First-principles data

Cu8Mg16In7WSe32 (space group P1) was studied in r2SCAN+rVV10, where its K_0 equals 54 GPa. ZnGaGeN3 (space group Cc) was studied in HSE, where its E_form equals -0.35 eV atom⁻¹. BaSrLaBiO6 (space group Pc) was studied in HSE, where its theoretical lowest direct bandgap equals 3.95 eV, its theoretical band gap with SOC equals 3.75 eV and its theoretical minimum vertical band gap in the presence of SOC equals 3.98 eV. Within r2SCAN+rVV10, P3121 GeO2(10-10) on Fm-3m Ir(111) (remark: an idealized interface; this method failed its lab check) is found to have a clamped-ion interfacial 1/C of -2.4 m²/F and an interface contribution to EOT (frozen ions) of -0.8 Å. LaAgGaAl2 (space group Imm2) was studied in r²SCAN, where its lightness (L*) equals 79, its a* value equals 0.00, its CIELAB b* equals -1 and its C* equals 1. Within r2SCAN+rVV10 shifted to the HSE06 gap, Na3ScCr2Te6 (space group C2/m) is found to have a refractive index n for 589 nm light polarised normal to (001) of 3.06, a n_b(589 nm) of 3.63 and an index of refraction along a at a wavelength of 589 nm of 3.65. P-type transport in RbSn2Br5 (space group I4/mcm) was studied in r2SCAN with spin–orbit coupling, where its Seebeck coefficient (1e+18 cm⁻³ doping, 900 K) equals 778 uV/K, its Seebeck coefficient (1e+19 cm⁻³ doping, 900 K) equals 580 uV/K, its Seebeck coefficient (1e+20 cm⁻³ doping, 900 K) equals 381 uV/K and its Seebeck coefficient (1e+21 cm⁻³ doping, 900 K) equals 181 uV/K. Within HSE06 with spin–orbit coupling, the interface of HgxMg1−xS (x = 0.5625) with HgxMg1−xS (x = 0.25) on a (001) Hg0.25Mg0.75S substrate is found to have a conduction band step from Hg0.5625Mg0.4375S to Hg0.25Mg0.75S of 0.663 eV, a valence band step from Hg0.25Mg0.75S to Hg0.5625Mg0.4375S of 0.454 eV, a theoretical band gap E_g of Hg0.5625Mg0.4375S of 1.778 eV and a theoretical band gap E_g of Hg0.25Mg0.75S of 2.896 eV. Within r²SCAN, Y3IrPdAl2Sn2 (space group Amm2) is found to have an unscreened Drude plasma energy of 3.06 eV, a lowest principal unscreened plasma frequency of 2.74 eV, a lowest plasmon excitation energy of 14.33 eV, a solar absorptivity of the opaque material of 50 %, a VLT (10 nm film) of 26 % and a bandwidth of hyperbolic dispersion of 0.00 eV. Ba3Fe2O6 (space group P2_1/c) was studied in r2SCAN+U, where its G-modulus equals 21 GPa and its Young's modulus equals 55 GPa. CsNaMg2As2 (space group P4mm) was studied in GGA-PBEsol (remark: doubtful), where its ε_∞ (isotropic average) equals 7.936, its average κ_L at room temperature equals 1.719 W/(m·K), its κ_L perpendicular to c at room temperature equals 2.289 W/(m·K), its lattice thermal conductivity parallel to c (300 K) equals 0.578 W/(m·K), its directionally averaged lattice thermal conductivity at room temperature without isotope scattering equals 1.737 W/(m·K) and its orientationally averaged refractive index in the long-wavelength limit equals 2.817. Mg2MnPd8 (space group C2/m) was studied in r²SCAN, where its free-carrier plasma frequency equals 3.23 eV, its root-mean-square Fermi velocity equals 3.57 ×10⁵ m/s, its product of resistivity and mean free path equals 20.8 ×10⁻¹⁶ Ω m², its plasma frequency along the direction where it is lowest equals 2.97 eV, its largest intraband plasma frequency equals 3.56 eV and its product of bulk resistivity and mean free path (ρ_0λ) along the optimal axis equals 17.5 ×10⁻¹⁶ Ω m².